DFT results

YZnAsO (space group R3̄m, #166)
functional: r²SCAN
average frequency weighted by the Y partial VDOS: 165 cm⁻¹
average frequency weighted by the Zn partial VDOS: 147 cm⁻¹
average frequency weighted by the As partial VDOS: 176 cm⁻¹
average frequency weighted by the O partial VDOS: 368 cm⁻¹

RuAs₂(010)/YCrO₃(110) interface
functional: r²SCAN+rVV10
work of interfacial separation: 1.57 J/m2
shortest nearest-neighbor distance across the interface: 1.82 Å
interface dipole potential: 0.63 eV

Zr₂CP (space group R3̄m, #166)
functional: GGA-PBEsol
remark: without LO-TO splitting
highest Γ-point phonon frequency: 522 cm⁻¹

La₂Rh₄ZnSb₃ (space group P4̄m2, #115), Sb-121 Mossbauer data
functional: r²SCAN
average isomer shift relative to InSb: 2.14 mm/s

ZrTiTe₄ (space group P3̄m1, #164)
functional: r²SCAN+D4
net spin moment: 0.00 μ_B/atom

MnFeB₂ (space group Pmc2₁, #26)
functional: r²SCAN
calculated bandgap energy: 0.00 eV

Na2BaO (space group I4/mmm)
functional: r²SCAN
shear modulus of elasticity: 12 GPa
tensile modulus: 28 GPa

ScNbPt₂Sn₂ (space group Pmn2₁, #31)
functional: HSE06+SOC
undoped Seebeck coefficient at 900 K: -5 μV/K

PbC₄NH₅S₂ (space group P1̄, #2)
functional: r²SCAN
maximum polar-mode LO frequency ω_LO: 3474 cm⁻¹

HfO2 (space group P42/nmc), electrons
functional: r²SCAN+SOC
largest ratio of power factor to scattering time at 300 K: 8.0 ×10¹⁰ W/(m K² s)
largest ratio of power factor to scattering time at 600 K: 29 ×10¹⁰ W/(m K² s)
largest ratio of power factor to scattering time at 900 K: 56 ×10¹⁰ W/(m K² s)

Ba₄In₆O₁₃ (space group Iba2, #45), inner-shell 3d electrons of In atoms, reference: indium, in space group 139
functional: r²SCAN
core-level binding energy referenced to the VBM: 443.57 eV
chemical shift of the core level: -0.33 eV
initial-state CLS: -1.93 eV
core-hole screening contribution to the binding energy shift: 1.59 eV

PbLa₃I₃ (space group I4₁32, #214), (110) facet, outermost layer half a plane of La₂I₄, subsurface PbLa₃I₃
functional: r²SCAN+rVV10
perpendicular relaxation of the outermost lanthanum atoms away from the slab's central plane: -0.38 Å
perpendicular relaxation of the outermost iodine atoms away from the slab's central plane: -0.02 Å